Computed values

AsOF (P2₁, monoclinic) | r2SCAN+rVV10 and r2SCAN (remark: signs depend on the cell's orientation) | piezoelectric coefficient d14: 4.2 pC/N | piezoelectric coefficient d16: -2.7 pC/N | piezoelectric coefficient d21: -10.2 pC/N | piezoelectric coefficient d22: -15.8 pC/N | piezoelectric coefficient d23: 10.6 pC/N | piezoelectric coefficient d25: 11.9 pC/N
Cu₂SiSe₂S (Cmc2₁, orthorhombic) | r2SCAN (remark: signs depend on the cell's orientation) | piezoelectric coefficient d15: -0.6 pC/N | piezoelectric coefficient d24: 3.5 pC/N | piezoelectric coefficient d31: 0.9 pC/N | piezoelectric coefficient d32: -0.9 pC/N | piezoelectric coefficient d33: -2.0 pC/N